First-principles data

compound  symmetry  case  functional  remark  result
V2Mo2SSe7  P3m1, trigonal  -  r2SCAN+rVV10  -  min. optical phonon freq. at Γ (imag. as negative) 16.80 cm⁻¹
PaHICl  R3m, rhombohedral  -  HSE06  -  calculated electronic band gap 0.28 eV
MnZnGa2  P4/mmm, tetragonal  -  r2SCAN  -  average interband contribution to Im(ε) in the 800–2500 nm range 42
HfTiPt2Cu2In2  I-4  -  PBEsol  -  D(E) averaged from about 0.4 eV below to about 0.4 eV above E_F 0.469 states/eV per atom
Re deposited on c-BN (001)  -  -  r2SCAN with HSE06 band edges  this method failed its lab check  n-type SBH 3.23 eV; p-type SBH 2.55 eV
YScO3 (001) with a MgSe (100) overlayer  -  -  r2SCAN+rVV10 with HSE06 band edges  -  valence band lineup (MgSe measured from YScO3) 1.40 eV; conduction band lineup (MgSe measured from YScO3) -2.37 eV
BaMgIn3  I-4m2, tetragonal  +0.5% biaxial strain in the (001) plane  HSE06  -  min. optical phonon freq. at Γ (imag. as negative) 47.01 cm⁻¹
Sr2Pd2Ga  Fdd2, orthorhombic  -  r2SCAN  -  unscreened plasma energy of the conduction electrons 2.39 eV; lowest principal unscreened plasma frequency 1.92 eV; lowest plasmon energy 7.31 eV; localised surface plasmon Q factor (−ε_1/ε_2) for 633 nm light 0.57; solar absorptance of an opaque sample 41 %; visible transmittance T_vis at a film thickness of 10 nm 41 %
Ni20AlB14  Fm-3m  (110) surface, ending in 2 B over 5 Ni  r2SCAN  -  work function 4.77 eV
La3Ru2Sn3  C2/m, monoclinic  -  r2SCAN  -  color coordinate L* 77; a* 0.00; colour coordinate b* 3; CIE 1976 a,b chroma 3
MnCo3As4  P2/m, monoclinic  -  r2SCAN + spin-orbit coupling  -  spin-only magnetisation 0.58 T
CuBi  Pmma, orthorhombic  -  optB86b-vdW  -  exfoliation energy (E_exf) 30.8 meV/Å²
Mn5Rh6Si  Immm, orthorhombic  -  r2SCAN  -  atomic volume 13.7 Å3/atom
Sc3ZrFe8  R3m, rhombohedral  -  r2SCAN  -  stiffness coefficient c11 241 GPa; stiffness coefficient c12 83.4 GPa; stiffness coefficient c13 76.5 GPa; stiffness coefficient c33 248 GPa; stiffness coefficient c44 70.7 GPa; stiffness coefficient c14 -11.1 GPa
Ir2NbGa  I4/mmm, tetragonal  193Ir Mössbauer effect  r2SCAN  -  δ_IS (Ir, rel. to Ir metal) 0.06 mm/s
I41/amd CaCrO4(100) on R-3 CrGeTe3(0001)  -  -  r2SCAN+rVV10  -  closest atomic contact across the interface 3.09 angstrom; interface dipole Δ 0.31 eV